Calculated properties

triclinic BiMnVO₅ (space group P1̄)
functional: derived from displacements and Berry phases for the dielectric response (r2SCAN+U)
frequency of the softest polar mode: 102 cm-1